With PBEsol+D3, we obtain for copper indium diselenide in P-4m2 a volume of the unit cell (4 atoms) of 96.01 Å³. Calculations on FeMnRbSe₃ in C222₁ with r²SCAN yield a volume of the unit cell (Z = 4) of 676.8 Å³. Calculations on NbTaK₂O₆ in P4/mmm with GGA-PBE yield a volume of the unit cell of 130.2 Å³ and a number of formula units Z of 1. Calculations on LiNaB₂C₂ in P-6m2 with r²SCAN yield a volume of the unit cell of 51.36 Å³, a number of formula units Z of 1 and a volume per atom of 8.560 Å³.